First-principles data

Compound & Space group & System & Method & Calculated lowest direct bandgap [eV] & measured \\
\hline
GaPtTa & F$\bar{4}$3m & -2% uniaxial strain along [110] & rMGGAC & 1.087 & - \\
AgRbBr$_{2}$ & R$\bar{3}$m & - & evGW0@r2SCAN & 4.597 & - \\
HgNaSbSe$_{4}$ & I$\bar{4}$ & on the lattice of NaHgSbS4 & GW (G₀W₀@HSE06) & 2.491 & - \\
SnSr$_{6}$O$_{8}$ & Fm$\bar{3}$m & - & B1WC & 4.017 & - \\
K$_{3}$AsP$_{2}$ & C2/c & +1.6% uniaxial strain along [100] & optPBE-vdW & 0.703 & - \\
Mg4Hg2Se2TeS3 & C2 & - & HSE06 & 2.167 & - \\
thenardite-type cadmium orthosilicate & - & - & GW (G₀W₀@r2SCAN) & 3.425 & - \\
LaYScAlO6 & R3 & -1.5% uniaxial strain along [11-20], other dimensions held & HSE06 & 6.174 & - \\
Hg2Zn3Se5 & R3m & - & r2SCAN & 0.212 & - \\
AlLiMg$_{2}$Te$_{4}$ & I$\bar{4}$2m & - & PBEsol & 2.433 & - \\
krypton (Kr) & Fm$\bar{3}$m & at 1 GPa & DD-RSH-CAM & 12.06 & Kr (solid, Fm-3m) at ambient pressure: band gap 11.61 eV \\
ordered Mg$_{0.5}$Zn$_{0.5}$Hf$_{0.5}$Ti$_{0.5}$N$_{2}$ & P2/m & +1.2% biaxial strain in the (001) plane & WC & 0.821 & - \\